Q: What does HSE06 give for antisite beryllium on the silicon sublattice in chalcopyrite BeSiN<sub>2</sub>?
A: The (+/0) donor level above the valence band is 0.90 eV, the donor ionization energy (+/0) is 3.97 eV, the acceptor ionization energy (0/-) is 1.42 eV, the (0/-) acceptor level below the conduction band is 3.45 eV, the (-/2-) double acceptor level above the valence band is 1.96 eV and the (-/2-) double acceptor level below the conduction band is 2.90 eV.

Q: What does r2SCAN give for the scandium–vacancy complex (Sc<sub>Hf</sub>–Vac<sub>O</sub>) in monoclinic HfO<sub>2</sub> (space group P2<sub>1</sub>/c)?
A: The (+/0) donor level above the valence band is 3.23 eV, the acceptor ionization energy (0/-) is 3.79 eV and the (-/2-) double acceptor level above the valence band is 4.70 eV.

Task: estimate the HSE06 result for substitutional magnesium on the copper site in Cu<sub>2</sub>MoSe<sub>4</sub> (space group P-42m) (remark: further charges may be stable).
Answer: (+/0) donor level above the valence band 0.75 eV, donor ionization energy (+/0) 0.61 eV, acceptor ionization energy (0/-) 1.31 eV and (0/-) acceptor level below the conduction band 0.04 eV

Q: What does DD-RSH-CAM give for Li on Ca's site in CaCN2 (space group R-3m) (remark: further charges may be stable)?
A: The acceptor ionization energy (0/-) is 1.22 eV and the (0/-) acceptor level below the conduction band is 5.02 eV.

Task: estimate the HSE06 result for substitutional tin on the antimony site in TaRuSb (space group F-43m).
Answer: acceptor ionization energy (0/-) 0.01 eV and (0/-) acceptor level below the conduction band 1.28 eV

Q: What does r2SCAN give for the vacancy–hydrogen complex (Vac<sub>Se</sub>–H<sub>i</sub>) in zinc blende ZnSe?
A: The (+/-) transition level above the valence band is 1.59 eV.

Q: What does r2SCAN+rVV10 with HSE06 band edges give for a tellurium vacancy defect in B1 PbTe (remark: further charges may be stable)?
A: The (2+/0) transition level above the valence band is 0.68 eV and the (2+/0) transition level below the conduction band is 0.47 eV.

Q: What does r2SCAN with HSE06 band edges give for a tin vacancy defect in ilmenite-type ZnSnO<sub>3</sub> (remark: further charges may be stable)?
A: The (3-/4-) transition level above the valence band is 2.68 eV and the (3-/4-) transition level below the conduction band is 0.68 eV.

Q: What does HSE06 give for O on N's site next to a vacancy of N in BN (space group F-43m) (remark: O_N–v_N can rearrange into a lower defect)?
A: The (2+/0) transition level above the valence band is 3.04 eV and the (2+/0) transition level below the conduction band is 2.76 eV.

Task: estimate the r2SCAN+rVV10 with HSE06 band edges result for substitutional oxygen on the phosphorus site in BaCaMgSbP (space group Cmc2<sub>1</sub>).
Answer: (+/0) donor level above the valence band 0.91 eV and donor ionization energy (+/0) 0.39 eV

Task: estimate the HSE06 result for the silicon–zinc complex (Si<sub>In</sub>–Zn<sub>In</sub>) in bixbyite In<sub>2</sub>O<sub>3</sub> (space group Ia-3).
Answer: (+/0) donor level above the valence band 0.95 eV and donor ionization energy (+/0) 1.65 eV

Q: What does HSE06 give for a germanium vacancy defect in BaCu<sub>2</sub>GeS<sub>4</sub> (space group P3<sub>1</sub>21) (remark: further charges may be stable)?
A: The (2+/+) double donor level above the valence band is 0.14 eV, the (2+/+) double donor level below the conduction band is 2.25 eV, the (+/0) donor level above the valence band is 0.36 eV, the donor ionization energy (+/0) is 2.02 eV, the (0/2-) transition level above the valence band is 1.50 eV and the (0/2-) transition level below the conduction band is 0.89 eV.